Computed values

Sr2Ag4In3Sn (P-4m2, #115) was studied in DFT (r2SCAN), where its electronic density of states N(E_F) with SO coupling equals 0.44 per eV per atom.

Y3Mg3Pt2Ga (P-62m, #189) was studied in DFT (r2SCAN), where its electronic density of states N(E_F) with SO coupling equals 0.70 per eV per atom.

Within DFT (r2SCAN), La2ScNiRh2Sn3 (Amm2, #38) is found to have an electronic density of states N(E_F) with SO coupling of 0.58 per eV per atom.

ordered Ba0.5Sr0.5Sn (Pmc21, #26) was studied in DFT (r2SCAN), where its electronic density of states N(E_F) with SO coupling equals 0.34 per eV per atom.